Computed values

ZrOTe [P2_13]
functional: r2SCAN+rVV10
density ρ: 7.02 g/cc
ΔE vs. competing phases: 204 meV/atom
E_coh: 6.00 eV per atom

Hg2TeSe [P-4m2]
functional: SevenNet-l3i5 (machine-learned potential)
Debye temperature (elastic): 125.0 K

CaPoF6 [P-1]
functional: HSE06
average volume per atom: 14 Å³ per atom

SrAcTl2 [Amm2]
functional: GGA-PBEsol
ω_log: 4.4 meV
λL (clean limit): 91 nm
ξ0 (clean limit): 153 nm
superconducting gap anisotropy on the Fermi surface: 80 %
λ × mean-squared phonon energy: 28 meV²